DFT results

r2SCAN+rVV10 gives TiNbCN [C2/m] a cell volume (32 atoms) of 332.3 Å³. r²SCAN predicts that Na$_2$YAsO$_4$ [#10] has a cell volume of 103.4 Å³ and a number of formula units Z of 1. r²SCAN predicts that Ca$_2$Pd$_4$As$_3$ [#119] has a cell volume of 355.1 Å³ and a number of formula units Z of 2. HSE predicts that MgCd$_2$HgS$_2$Se$_2$ [#6] has a cell volume of 212.7 Å³ and a number of formula units Z of 1. GGA-PBE gives SrLu$_4$Rh$_5$ [#123] a cell volume (10 atoms) of 198.8 Å³. GGA-PBEsol gives Ba$_2$NbSnO$_6$ [#123] a cell volume (10 atoms) of 142.8 Å³ and a volume per atom of 14.29 Å³. rev-vdW-DF2 gives tetragonal TiBe$_{12}$ a cell volume (Z = 2) of 220.7 Å³. GGA-PBEsol gives CSi3 [Cm] a cell volume (Z = 4) of 238.7 Å³. r²SCAN predicts that Ti$_2$PdSb$_3$ [#115] has a cell volume (6 atoms) of 121.9 Å³ and a volume per atom of 20.32 Å³. r2SCAN+U, at 300 K with vibrations predicts that CoPdO$_2$ delafossite has a cell volume (hexagonal axes, Z = 3) of 124.3 Å³. GGA-PBEsol gives BaZrP$_2$ [#12] a cell volume of 190.8 Å³ and a number of atoms in the cell of 8. r²SCAN predicts that tetragonal SrHfO$_3$ has a cell volume (Z = 4) of 271.7 Å³ and a volume per atom of 13.59 Å³. r²SCAN gives LuScSbTe [Pmma] a cell volume of 217.2 Å³, a number of formula units Z of 2 and a volume per atom of 27.15 Å³. EAM (force field) gives FeCo$_2$Pt$_2$ [#139] (remark: doubtful: it relaxed to a cell whose proportions differ from the given one's by over 8%) a cell volume (10 atoms) of 122.6 Å³. r²SCAN predicts that Y$_3$TaN$_4$ [#65] has a cell volume (Z = 2) of 211.7 Å³ and a volume per atom of 13.23 Å³. PET-OMat-S (machine-learned potential) predicts that Li$_2$BiNbO$_6$ [#38] has a cell volume of 309.2 Å³, a number of formula units Z of 2 and a volume per atom of 15.46 Å³. r2SCAN+D3(BJ) gives Si$_3$CSe$_8$ [#5] a cell volume (24 atoms) of 680.3 Å³ and a volume per atom of 28.34 Å³. r2SCAN+D3(BJ)-ATM gives AgBa2LiPd2Zn2 [No. 6] a cell volume of 194.0 Å³ and a number of formula units Z of 1. GGA-PBEsol predicts that Ta$_2$CN [#44] has a cell volume (16 atoms) of 174.9 Å³. GGA-PBE gives NbSb$_2$O$_3$ [#123] a cell volume of 95.96 Å³ and a number of atoms in the cell of 6. r²SCAN predicts that Hf$_2$Al$_3$C$_4$ [#194] has a cell volume (18 atoms) of 211.1 Å³. PBEsol+D3(BJ) gives Cd$_3$Zn$_3$STe$_5$ [#156] a cell volume (Z = 1) of 347.0 Å³ and a volume per atom of 28.92 Å³. r²SCAN gives Cs5Rb10Cu15SbO4(AsO4)9 [Cm] a cell volume of 2930 Å³ and a number of formula units Z of 2. r²SCAN gives Cs$_3$HfF$_7$ [#8] a cell volume (Z = 2) of 467.1 Å³.